Calculated properties

We ran r²SCAN on Ho<sub>2</sub>Fe<sub>2</sub>Si<sub>2</sub>C [C2/m] and found that its ħω_p is 1.56 eV, its root-mean-square Fermi velocity is 2.12 ×10⁵ m/s, its ρλ is 47.5 ×10⁻¹⁶ Ω m², its plasma frequency along the direction where it is lowest is 1.26 eV, its maximum plasma energy ħω_p is 1.75 eV and its figure of merit ρλ along the optimal transport axis is 37.4 ×10⁻¹⁶ Ω m².
We ran r²SCAN on La<sub>2</sub>AgAuSn<sub>2</sub> [P3m1] and found that its ħω_p is 0.82 eV, its root-mean-square Fermi velocity is 3.02 ×10⁵ m/s, its ρλ is 314 ×10⁻¹⁶ Ω m², its plasma frequency along the direction where it is lowest is 0.50 eV, its maximum plasma energy ħω_p is 0.94 eV and its figure of merit ρλ along the optimal transport axis is 254 ×10⁻¹⁶ Ω m².